Calculated properties

1. cubic zinc gallate (110) contacted by fcc silver(110), coincidence cell 2: r2SCAN+rVV10 with HSE06 band edges (remark: this method failed a lab check: a barrier's change between two metals on one substrate) Schottky barrier Φn 0.749 eV, Schottky barrier Φp 3.67 eV